Computed values

[DD-r2SCANH with spin-orbit coupling] TaLu2NaO4F4 (No. 82): calculated band gap Eg = 8.90 eV
[GLLB-SC] B3N2P (No. 119), ε_biax = -2% in the (100) plane: calculated band gap Eg = 1.69 eV
[GW (G0W0 from PBEsol)] NiHfGe (No. 216), -3.6% biaxial strain in (001), no Poisson relaxation: calculated band gap Eg = 1.10 eV
[SevenNet-0 (machine-learned potential)] PtS (P42/mmc), -0.5% uniaxial strain along [001]: strain energy = 0.183 meV atom⁻¹, σ (uniaxial, tension positive) = -0.612 GPa
[r2SCAN meta-GGA] TaTiAlO6 (No. 113): formation energy = -3.22 eV atom⁻¹
[DFT (PBEsol)] Os3ReYb2 (No. 194): volume = 17.2 Å³/atom
[PET-OMAD-S (machine-learned potential)] Ni3Si (No. 221): Hill-averaged shear modulus GH = 108.6 GPa, Hill-averaged Young's modulus = 282.9 GPa, elastic stiffness coefficient c11 = 347.2 GPa, elastic stiffness coefficient c12 = 184.9 GPa, elastic stiffness coefficient c44 = 132.0 GPa, Poisson's ratio from the Hill-averaged bulk and shear moduli = 0.303 [experiment: Young's modulus = 139.3 GPa]
[DFT (PBE)] InSbTe (No. 156), wavelength: 532, thickness: 10: minimum plasma energy over polarizations = 7.08 eV, reflectance at 532 nm = 82 %, Q_LSP (−ε′/ε″) at 532 nm = 1.95, L* colour parameter = 93, a* (redness/greenness) = 0.00, CIE b* = 0.00